Q: What does r2SCAN meta-GGA give for MoZn3N4 (space group No. 31)?
A: The cell volume (Z = 2) is 193.6 Å³ and the volume per atom is 12.10 Å³.

Task: estimate the r2SCAN meta-GGA result for AlTa2Ti2C3 (space group No. 194).
Answer: unit-cell volume 195.5 Å³ and number of atoms in the cell 16

Task: estimate the HSE03 result for In3Pd2 (space group No. 164).
Answer: conventional cell volume 100.4 Å³, number of formula units Z 1 and volume per atom 20.08 Å³

Task: estimate the DFT (PBEsol) result for Bi3Au2CuCa6 (space group No. 71).
Answer: unit-cell volume 624.3 Å³ and number of atoms in the cell 24